First-principles data

DFT (LDA) run on InF3 (indium fluoride) (space group Pm-3m, no. 221) finished: unit cell volume = 68.22 Å³, number of formula units Z = 1, volume per atom = 17.06 Å³
SevenNet-l3i5 (machine-learned potential) run on Ba3ZrTi2O9 (space group P4mm) finished: unit cell volume (Z = 1) = 210.2 Å³, volume per atom = 14.01 Å³
DFT-PBEsol run on Zr4AlN3 (space group P63/mmc) finished: unit cell volume (Z = 2) = 222.9 Å³
PET-MAD-S 1.6 (machine-learned potential) run on Ni-Al compound NiAl2 (space group Immm, no. 71) (remark: doubtful: it relaxed to a cell whose proportions differ from the given one's by over 8%) finished: cell volume = 78.35 Å³, number of atoms in the cell = 6
LAK run on indium aluminum nitride InAlN2 (space group P3m1, no. 156) finished: volume of the conventional unit cell = 53.05 Å³, number of formula units Z = 1
DFT-r2SCAN run on La1 Nb1 O8 Si2 (space group I-4m2, no. 119) finished: unit cell volume = 284.6 Å³, number of atoms in the cell = 24
DFT-r2SCAN run on lanthanum scandium carbide LaScC (space group Pmmn, no. 59) finished: unit-cell volume (6 atoms) = 140.0 Å³
DFT (LDA) run on InGa3Sb4 (space group Cm) finished: volume of the unit cell (16 atoms) = 473.7 Å³, volume per atom = 29.60 Å³
DFT-r2SCAN run on Hf-Ru-Al compound HfRu5Al4 (space group P4/mmm, no. 123) finished: cell volume V = 140.3 Å³, number of formula units Z = 1
PET-OMAD-S (machine-learned potential) run on Mg-Hf-Ir compound MgHf2Ir3 (space group P4/mmm, no. 123) (remark: doubtful: it relaxed to a cell whose proportions differ from the given one's by over 8%) finished: unit-cell volume = 98.52 Å³, number of formula units Z = 1
DFT-r2SCAN run on Fe-Pt compound Fe3Pt2 (space group P4/mmm, no. 123) finished: unit cell volume (Z = 2) = 135.3 Å³
DFT-PBEsol run on Ti-Ru-Pt compound Ti4RuPt (space group P4/mmm, no. 123) finished: unit cell volume = 90.42 Å³, number of atoms in the cell = 6
DFT-r2SCAN run on Cu3 Ge1 O4 (space group C2/m, no. 12) finished: unit cell volume (Z = 2) = 179.4 Å³
DFT-r2SCAN run on barium cadmium bismuth antimonide BaCdBiSb (space group I4/mmm, no. 139) finished: unit cell volume (Z = 4) = 536.0 Å³
MACE-MPA-0 (machine-learned potential) run on As1 Rh1 S1 (space group P213, no. 198) finished: volume of the conventional unit cell = 201.8 Å³, number of atoms in the cell = 12
DFT-HSE06 run on Ta-Nb-Mo-W compound Ta2Nb4MoW5 (space group Cm, no. 8) finished: volume of the conventional unit cell = 399.0 Å³, number of atoms in the cell = 24
r2SCAN+rVV10 run on CdF2·2H2O (space group P42/nmc, no. 137) finished: volume of the unit cell (Z = 2) = 162.7 Å³, volume per atom = 9.040 Å³
DFT-PBEsol run on silver aluminum gallium sulfide Ag2AlGaS4 (space group I-4, no. 82) finished: unit cell volume = 332.7 Å³, number of formula units Z = 2
MACE-MPA-0 (machine-learned potential) run on D022 TiAl3 (space group I4/mmm) finished: volume of the conventional unit cell = 124.6 Å³, number of atoms in the cell = 8
DFT-r2SCAN run on molybdenum iron platinum nitride Mo3FePtN (space group P213, no. 198) finished: unit-cell volume = 312.2 Å³, number of atoms in the cell = 24, volume per atom = 13.01 Å³
DFT-r2SCAN run on SmNiRuGe2 (space group I-4m2) finished: unit cell volume (Z = 2) = 175.4 Å³
MACE-MPA-0 (machine-learned potential) run on beryllium mercury telluride BeHg2Te3 (space group Cmc21, no. 36) finished: unit cell volume (24 atoms) = 757.0 Å³
PET-OMat-S (machine-learned potential) run on C1 N1 Ru1 W1 (space group P-6m2, no. 187) finished: volume of the conventional unit cell (8 atoms) = 82.31 Å³, volume per atom = 10.29 Å³
r2SCAN+U run on calcium copper oxide Ca7Cu17O24 (space group Pmm2, no. 25) finished: conventional cell volume (48 atoms) = 563.5 Å³